Computed values

Mg₄Zn₄S₇Se (space group P3m1, trigonal) by HSE06 => computed smallest valence-to-conduction band gap at the same k-point 3.147 eV
Bi₂OSe₂(102) surface (space group P4/nmm, tetragonal), Se-terminated, with Se and O beneath by r2SCAN+rVV10 => surface formation energy 0.7 J/m2
SrMnSbF (space group P4/nmm, tetragonal) by r2SCAN + spin-orbit coupling => magnetocrystalline anisotropy coefficient 0.65 MJ/m³, MCA energy 0.36 meV per magnetic atom
CuAlGeSe₄ (space group I4̄, tetragonal), temperature: 600 K by r²SCAN => a-axis lattice thermal conductivity 3.1 W/m-K, lattice contribution to the b-axis thermal conductivity 3.1 W/m-K, κL along c 3.5 W/m-K
K₂CoI₃Br (space group P2₁/m, monoclinic) by r2SCAN+U+rVV10 => θCW -11 K
SrCeNi₂Ge₄ (space group Amm2, orthorhombic) by r²SCAN => Ni–Ge nearest-neighbor distance 2.31 Å, Ce–Ge nearest-neighbor distance 3.14 Å, Sr–Ge nearest-neighbor distance 3.20 Å
CoNiCuAl3 (space group Amm2) by MACE-MPA-0 (machine-learned potential) => enthalpy of formation -0.3 eV per atom
TlNpTaO₆ (space group Imma, orthorhombic) by r²SCAN => conduction-band effective mass 3.70 m_0